Compound, Symmetry, Functional, Remark, Net moment [μB/formula unit]
Br₇MnWZn, C2/m, r2SCAN+U+rVV10, the magnetic order is undecided, 5.0
Lu4O5, C2/m, r2SCAN meta-GGA, -, 0.00
CsGdLuO₄Rb, P2/m, r2SCAN+rVV10, -, 0.00
AgCuI2, P-4m2, r2SCAN+rVV10, -, 0.00
Cu2Sb-type manganese aluminum germanide, -, DFT (PBEsol), -, 1.73
Mo2Ta2S5Te3, P3m1, rVV10, doubtful; another spin order may be lower, 0.51
Ca₇Ge₃N₂, I4/mmm, r2SCAN meta-GGA, -, 0.00
Al₆CoFeMn₄, Amm2, DFT (PBEsol), another spin order may be lower, 7.82
barium cerate, Pnma, r2SCAN meta-GGA, -, 0.00
Mg₂N₄TaV, P2/m, HSE06 hybrid DFT, -, 0.00
yttrium tritelluride, Cmcm, r2SCAN+D4, -, 0.00
AgLuPb, F-43m, r2SCAN meta-GGA, -, 0.00
AlFe₈, I4/mmm, r2SCAN meta-GGA, -, 20.6
Cd2Te3I4, P-3m1, r2SCAN+D4, -, 0.00
Re4Ge2Si5, P-4c2, r2SCAN meta-GGA, -, 0.00
As₂CsZn₂, I4/mmm, r2SCAN+rVV10, -, 0.00
CsGe2I5, Cmm2, vdW-DF-cx, -, 0.00
Pd₂PtSn₃, P6₃/mcm, r2SCAN meta-GGA, -, 0.00
Gd₂MgTh, P4/mmm, r2SCAN meta-GGA, -, 0.00
K2ZnF4, I4/mmm, r2SCAN+rVV10, -, 0.00
Pt6Ni5P, Immm, r2SCAN+rVV10, -, 5.55
SrYPd2Bi3, Pm, r2SCAN meta-GGA, -, 0.00
Heusler AlMn₂V, -, r2SCAN meta-GGA, doubtful, 4.18
S₃₂V₁₇, R3m, r2SCAN meta-GGA, -, 9.00